First-principles data

r2SCAN meta-GGA predicts that MnP-type NiSi in Pnma has a square root of the Fermi-surface average of v_F² of 7.44 10⁵ m/s, a Drude plasma frequency for E ∥ a of 5.71 eV, a ħω_p,b of 5.49 eV and a ħω_p,c of 5.06 eV.
r2SCAN meta-GGA predicts that Rb2LiHgF6 in Fm-3m has a square root of the Fermi-surface average of v_F² of 1.18 10⁵ m/s, a Drude plasma frequency for E ∥ a of 1.04 eV, a ħω_p,b of 1.04 eV and a ħω_p,c of 1.04 eV.
r2SCAN meta-GGA gives Co4Ni5Al in Cmmm a square root of the Fermi-surface average of v_F² of 3.79 10⁵ m/s, a Drude plasma frequency for E ∥ a of 5.12 eV, a ħω_p,b of 4.20 eV and a ħω_p,c of 4.98 eV.